{"formula": "K6PdPt(HSO3)2(SO3)2Cl4", "sg": "P1", "xc": "an optimally tuned hybrid with spin-orbit coupling", "calculated bandgap energy [eV]": 5.4}
{"formula": "Ir(111) on NaCl(001) (rock salt structure)", "xc": "r2SCAN+rVV10", "remark": "this method failed a lab check: a work of adhesion's change between two substrates", "work of interfacial separation per unit area [J/m²]": 0.480, "W_adh (upper limit 2 × metal surface energy) [J/m²]": 0.475, "contact angle (CA) [°]": 147}
{"formula": "Cs2LiCrI6", "sg": "P-3m1, trigonal", "xc": "r2SCAN+U+rVV10", "me* [m_0]": 2.40}
{"formula": "TaZnGa2", "sg": "I-4m2, tetragonal", "xc": "r²SCAN", "orbital-resolved DOS at EF for Ta 5d (eV⁻¹ per Ta atom)": 0.67, "orbital-resolved DOS at EF for Zn 3d (eV⁻¹ per Zn atom)": 0.016, "orbital-resolved DOS at EF for Ga 4s (eV⁻¹ per Ga atom)": 0.011, "orbital-resolved DOS at EF for Ga 4p (eV⁻¹ per Ga atom)": 0.14}
{"formula": "Ba2AgSi3", "sg": "Fddd, orthorhombic", "case": "N atom occupying a Si lattice site, Wyckoff position 16f (0.12, 0.47, 0.12)", "xc": "HSE06", "(+1/0) defect level above the top of the valence band [eV]": 0.16, "(+1/0) defect level below the bottom of the conduction band [eV]": 0.01}
{"formula": "Rh3Co5", "sg": "Pmm2, orthorhombic", "xc": "r²SCAN", "calculated bandgap energy [eV]": 0.0}
{"formula": "Fm-3m ZrB12(111) on P6/mmm HfB2(10-11)", "xc": "r2SCAN+rVV10", "interface separation energy [J/m²]": 4.29, "closest atomic contact across the interface [angstrom]": 1.74, "contact potential difference [eV]": 1.71}
{"formula": "SnIn2Se2Te2", "sg": "R3m, rhombohedral", "xc": "r2SCAN+rVV10", "lowest q = 0 optical phonon frequency ν_opt (minus sign if imaginary) [cm-1]": 29.62}
{"formula": "CdS0.9375Te0.0625/AlP0.375Sb0.625 on InP(110)", "xc": "HSE06 + SOC", "valence-band edge of CdS0.9375Te0.0625 above that of AlP0.375Sb0.625 [eV]": -1.268, "calculated bandgap of CdS0.9375Te0.0625 [eV]": 1.797, "calculated bandgap of AlP0.375Sb0.625 [eV]": 1.375}
{"formula": "Sr2Mn2SnO8", "sg": "C2/m, monoclinic", "xc": "r2SCAN+U", "elastic tensor component C46 [GPa]": 5.6}
{"formula": "Na5GeAs3", "sg": "P21/c, monoclinic", "xc": "r²SCAN", "energy above the convex hull [meV/atom]": 0.0, "cohesive energy of the solid [eV atom⁻¹]": 2.51, "mass density [g/cc]": 3.27}
{"formula": "Rb3FeCl5", "sg": "I422, tetragonal", "xc": "r2SCAN+U+rVV10", "mean Rb Bader volume [Å³]": 27.3, "mean Fe Bader volume [Å³]": 13.2, "mean Cl Bader volume [Å³]": 34.2}